tetragonal Rh$_8$Hf (I4/mmm) | r²SCAN | C$_{11}$ 458 GPa | C$_{12}$ 115 GPa | C$_{13}$ 198 GPa | C$_{33}$ 376 GPa | C$_{44}$ 170 GPa | C$_{66}$ 98.1 GPa